{"formula": "Mg₃Ba₃SbAs₂H₃", "sg": "#146", "xc": "HSEsol", "calculated minimum direct band gap [eV]": 2.683}